## Ni4Cu2Zn (space group C2/m)
DFT (r2SCAN) results
first-neighbor distance r(Cu–Cu): 2.48 Å
first-neighbor distance r(Ni–Ni): 2.48 Å
closest Ni–Zn contact distance: 2.48 Å

## Ba8Zn2In3 (space group P2/m)
DFT (r2SCAN) results
first-neighbor distance r(Zn–Zn): 2.50 Å
first-neighbor distance r(In–In): 3.02 Å
closest Ba–In contact distance: 3.45 Å
closest Ba–Zn contact distance: 3.51 Å

## Ca2RhAgC (space group P4/mmm)
DFT (r2SCAN) results
closest Rh–C contact distance: 1.91 Å
closest Ca–C contact distance: 2.57 Å
closest Ca–Ag contact distance: 3.20 Å

## Er3Ni6Si2 (space group Im-3m)
DFT (r2SCAN) results
closest Ni–Si contact distance: 2.38 Å
closest Er–Ni contact distance: 2.77 Å

## KCeVWO6 (space group Cm)
r²SCAN+U results
closest W–O contact distance: 1.90 Å
closest V–O contact distance: 2.04 Å
closest Ce–O contact distance: 2.43 Å
closest K–O contact distance: 2.56 Å

## C12H2AgCl2N4 (space group P2/c)
r²SCAN+rVV10 results
closest C–H contact distance: 1.08 Å
closest C–N contact distance: 1.16 Å
first-neighbor distance r(C–C): 1.37 Å
closest C–Cl contact distance: 1.72 Å
closest Ag–N contact distance: 2.25 Å

## Cu2Fe3PdO8 (space group R-3m)
r²SCAN+U results
closest Cu–O contact distance: 2.00 Å
closest Fe–O contact distance: 2.01 Å
closest Pd–O contact distance: 2.03 Å

## Rb2CuCl4 (rubidium tetrachlorocuprate) (space group Cmce)
r²SCAN+U+rVV10 results
closest Cu–Cl contact distance: 2.27 Å
closest Rb–Cl contact distance: 3.25 Å

## CrPt6In (space group P4/mmm)
DFT (r2SCAN) results
closest Cr–Pt contact distance: 2.74 Å
first-neighbor distance r(Pt–Pt): 2.74 Å
closest Pt–In contact distance: 2.80 Å

## Y5PtCu2 (space group I4/mcm)
DFT (r2SCAN) results
first-neighbor distance r(Cu–Cu): 2.39 Å
closest Y–Cu contact distance: 2.81 Å
closest Y–Pt contact distance: 3.03 Å

## ScCoBN (space group P4/nmm)
DFT (r2SCAN) results
closest B–N contact distance: 1.48 Å
closest Co–B contact distance: 2.02 Å
closest Sc–N contact distance: 2.14 Å

## BaRhIn2 (space group Cmcm)
DFT (r2SCAN) results
closest Rh–In contact distance: 2.79 Å
closest Ba–Rh contact distance: 3.04 Å